DFT results

BEEF-vdW predicts that monoclinic Ca₂O₆ScW in No. 12 has a conventional cell volume (20 atoms) of 251.8 Å³ and a volume per atom of 12.59 Å³. r2SCAN predicts that monoclinic Sr₄₁Zn₁₉ in No. 10 has a conventional cell volume of 2417 Å³ and a number of atoms in the cell of 60. r2SCAN predicts that tetragonal H₂NaPd₃ in No. 123 has a conventional cell volume of 67.74 Å³ and a number of atoms in the cell of 6. HSE06 gives tetragonal Cd₄MgSe₅ in No. 82 a conventional cell volume of 568.7 Å³ and a number of formula units Z of 2.